[r2SCAN] Sc2Sb (scandium antimonide) (P4/nmm, tetragonal): net μ_spin (SOC) = 0.38 μB per formula unit